Computed values

intermetallic Co$_3$Ni (P6$_3$/mmc), double counting: fixed, bands: r2scan, kelvin: 600; r²SCAN+DMFT at 600 K with a fixed double counting; magnetic ions' share of the states at the poorer edge of the gap by DMFT, taken as 0 if there is no gap or a wide band sets it: 0.00 %; mean lasting moment of the Co atoms by DMFT: 0.76 μB
molybdenum manganese boride (Mo$_2$MnB$_2$) (P4/mbm), j: 0.66, double counting: fixed, bands: r2scan, kelvin: 600; r²SCAN+DMFT at 600 K with J = 0.66 eV and a fixed double counting; magnetic ions' share of the states at the poorer edge of the gap by DMFT, taken as 0 if there is no gap or a wide band sets it: 0.00 %